Computed values

Task: estimate the r2SCAN+rVV10 result for Tl2TeO3 in P21/c.
Answer: hole effective mass perpendicular to the ab plane 1.8 m_0, effective mass of holes in the b direction 2.8 m_0 and effective hole mass parallel to a 4.0 m_0

Task: estimate the r2SCAN+rVV10 result for C₈H₁₆N₂O₄ in P2₁.
Answer: effective hole mass parallel to a 3.2 m_0 and effective mass of holes in the b direction 27 m_0

Task: estimate the r2SCAN+rVV10 result for C₄H₂₆B₁₄N₄O₂₆ in P-1.
Answer: hole mass along an axis tilted 3° from [110] 8.8 m_0

Q: What does r2SCAN+rVV10 give for RbAlBr₆ in P1?
A: The effective mass of holes at 17° to the bc-plane normal is 2.5 m_0, the hole mass along an axis tilted 12° from [1−11] is 7.3 m_0 and the hole mass along an axis tilted 18° from [011] is 9.8 m_0.

Q: What does r2SCAN give for actinium oxychloride in P4/nmm?
A: The mh (∥ ab) is 1.8 m_0 and the c-axis hole mass mh,c is 17 m_0.

Task: estimate the r2SCAN+U result for CdMn₂SnO₆ in R3.
Answer: mh (∥ ab) 1.1 m_0 and c-axis hole mass mh,c 1.2 m_0

Q: What does r2SCAN+rVV10 give for CsCdCmTe₃ in Cmcm?
A: The effective hole mass parallel to a is 0.26 m_0, the c-axis hole mass mh,c is 1.8 m_0 and the effective mass of holes in the b direction is 2.3 m_0.

Task: estimate the r2SCAN+U result for NiGaO₃ in P-1.
Answer: hole effective mass mh* at 15° from the b* axis 2.6 m_0, hole effective mass at 41° from the c* axis 6.6 m_0 and hole effective mass at 42° from the a axis 9.0 m_0